Computed values

Mg2ZnSeS2(1 0 0) (#36), terminated by S over Mg, from the bulk band edges by HSE06 -> surface ionization energy 6.83 eV
ordered SrSn0.5Ge0.5 (#38) by r2SCAN -> colour CIELAB (L*) 72, colour CIELAB (a*) -1, colour CIELAB (b*) 1, colour CIELAB (C*) 1
Mg2GaSn (#123) by r2SCAN -> states at the Fermi level per eV per atom of its element (Ga 4s) 0.13, states at the Fermi level per eV per atom of its element (Ga 4p) 0.34, states at the Fermi level per eV per atom of its element (Sn 5s) 0.048, states at the Fermi level per eV per atom of its element (Sn 5p) 0.48
ordered Ir2Si0.5Ge0.5 (#26), 1/1 superlattice by PBEsol -> volume 13.7 Å³/atom
TaTi2Mo3 (#139) by r2SCAN -> density 9.744 g/cm³, mean distance to the nearest neighbour 2.749 Å, lattice constant a 4.496 Å, lattice constant c 19.03 Å, mean distance from the Ti site to its 8 nearest neighbours 2.750 Å
Fe6AlGe (P-6m2), spins ferromagnetic by HISS -> net magnetic moment 2.10 μB/atom
ZnBeSi2N4 (I-4), electrons by r2SCAN with spin–orbit coupling -> Seebeck coefficient at 900 K (doping 1e+18 per cm³) -539 μV/K, Seebeck coefficient at 900 K (doping 1e+19 per cm³) -342 μV/K, Seebeck coefficient at 900 K (doping 1e+20 per cm³) -163 μV/K
normal spinel MgIn2S4, indium on the magnesium site (In_Mg) by DD-RSH-CAM -> transition level above valence band (+1/-1) 2.88 eV, transition level below conduction band (+1/-1) 0.44 eV
ScPdNi4 (#216), +3% [110] uniaxial strain by r2SCAN -> density 8.399 g/cm³, mean distance to the nearest neighbour 2.489 Å, shortest distance from Pd to its first shell of neighbours 2.752 Å, longest distance from Pd to its first shell of neighbours 2.956 Å, mean transverse strain -0.846 %
UTe4Br5 (#2) by r2SCAN+rVV10 -> theoretical band gap 0.94 eV
Ca2Pd4AgSb3 (#115) by HSE06 -> theoretical band gap 0.00 eV
Ag3PO4 (I-42m), holes by r2SCAN with spin–orbit coupling (remark: The undoped crystal's own electrons and holes change the coefficient by 10 μV/K or more up to 10¹⁹ per cm³ at 600 K and up to 10²⁰ at 900 K, and the second set's often at heavier doping and lower temperature too. Those values, of which some even have their sign reversed, hang on the gap, and on giving electrons and holes the same relaxation time. r2SCAN usually makes a gap too narrow. HSE06 gives these bands a gap of 1.64 eV) -> Seebeck coefficient at 600 K (doping 1e+18 per cm³) -134 μV/K, Seebeck coefficient at 600 K (doping 1e+19 per cm³) 422 μV/K, Seebeck coefficient at 600 K (doping 1e+20 per cm³) 361 μV/K, Seebeck coefficient at 600 K (doping 1e+21 per cm³) 174 μV/K
monolayer arsenene on Td-MoTe2 by r2SCAN+rVV10 -> unrelaxed work of separation 0.273 J/m², spacing 3.22 Å, work function of the contact 4.83 eV, change of vacuum level on adding the sheet -0.0245 eV
Ag3Sn(001) on top of ScGe2(001) by r2SCAN+rVV10 -> work of separation 1.62 J/m², shortest distance across 2.62 Å, contact potential 0.11 eV
hexagonal GaS by r2SCAN with spin–orbit coupling -> undoped carriers of each sign (900 K) 9.6e+14 per cm³
LiSrTeBr (#166) by r2SCAN+rVV10 -> field gradient's asymmetry (Te) 0.00, field gradient Vzz (Br) -2.95 ×10²¹ V/m², field gradient's asymmetry (Br) 0.00, quadrupole coupling size (Br) 22.0 MHz, highest NQR line (Br) 11.0 MHz